tetragonal FeGa(2 1 1) slab in No. 123 by r2SCAN → surface energy 1.53 J/m²
triclinic LuY17Ir6O36(1 2 0) slab in No. 1 by r2SCAN (remark: may be polar) → surface energy 1.56 J/m²
tetragonal PtGaCrO6(1 0 0) slab in No. 102, terminated by 3 O, with PtGaCr beneath by r2SCAN → surface energy 1.35 J/m²
tetragonal TlGaSe2(1 1 0) slab in No. 140 by r2SCAN+rVV10 (remark: may be polar) → surface energy 0.74 J/m²
monoclinic LaCdB5O10(1 0 -2) slab in No. 14 by r2SCAN → surface energy 0.86 J/m²
NbI2Br2 in Immm, (121) surface by r2SCAN+rVV10 → surface energy 0.24 J/m²
orthorhombic Mg2GaAlO5(4 1 1) slab in No. 46 by r2SCAN → surface energy 1.61 J/m²
monoclinic In2GeI8(0 1 0) slab in No. 12 by r2SCAN+rVV10 → surface energy 0.11 J/m²